formula, space group, case, method, lattice strain Δd/d_0 of the (0001) planes [%]
GaAl5PAs5, "P3m1, #156", -2.4% biaxial strain in the (0001) plane, r2SCAN, 1.060